Computed values

cubic Pt$_3$Rh in No. 221 was studied in TM, where its unit cell volume (Z = 1) equals 58.86 Å³ and its volume per atom equals 14.72 Å³.
Within DFT-LDA, trigonal Ti$_6$C in No. 162 is found to have a cell volume V (7 atoms) of 104.5 Å³.
Within SevenNet-0 (machine-learned potential), hexagonal disodium sulfide in No. 194 is found to have a unit cell volume of 124.3 Å³, a number of atoms in the cell of 6 and a volume per atom of 20.72 Å³.
triclinic GaIn$_2$Zn$_2$Ge in No. 1 was studied in DFT (PBEsol), where its conventional cell volume equals 117.0 Å³ and its number of formula units Z equals 1.
Within r2SCAN+rVV10, monoclinic SnMgNa$_2$Te$_4$ in No. 5 is found to have a unit-cell volume of 522.9 Å³ and a number of atoms in the cell of 16.
rhombohedral DyTlS$_2$ in No. 166 was studied in hybrid DFT (HSE06), where its unit cell volume (hexagonal axes) equals 315.0 Å³, its number of atoms in the cell equals 12 and its volume per atom equals 26.25 Å³.
Within SevenNet-0 (machine-learned potential), La2Co2GaAs in Imm2 (remark: doubtful: it relaxed to a cell whose proportions differ from the given one's by over 8%) is found to have a unit-cell volume (12 atoms) of 249.2 Å³.
sudovikovite (platinum(IV) selenide) was studied in rev-vdW-DF2, where its unit cell volume equals 61.75 Å³, its number of atoms in the cell equals 3 and its volume per atom equals 20.58 Å³.
cubic chromium disulfide in No. 227 was studied in DFT (r2SCAN), where its volume of the conventional unit cell equals 873.6 Å³ and its number of formula units Z equals 16.
trigonal SnPBr in No. 156 was studied in rVV10, where its unit cell volume (3 atoms) equals 82.52 Å³.
K8SrCaW4ReO20(AsO4) in P1 was studied in DFT (r2SCAN), where its volume of the conventional unit cell (Z = 1) equals 754.8 Å³.
Within DFT (PBEsol), lonsdaleite (carbon) is found to have a conventional cell volume of 22.55 Å³ and a number of atoms in the cell of 4.